compound, method, result
Pd deposited on Rh(100) at 363 K and 0.001 ML/s, PBE, surface diffusion barrier on terraces 0.725 eV
Au deposited on Pd(100) at 273 K and 0.001 ML/s, PBE, surface diffusion barrier on terraces 0.594 eV; Ea for step descent 0.502 eV
"Cu/Cu(100) (T = 300 K, F = 0.02 ML/s)", VASP (PBE), surface diffusion barrier on terraces 0.547 eV; log₁₀ of the island number density in cm⁻² 12.74; uncoated seed fraction at a nominal thickness of 1 ML 30.2 %; proportion of atoms entering the seed by place exchange 0.0 %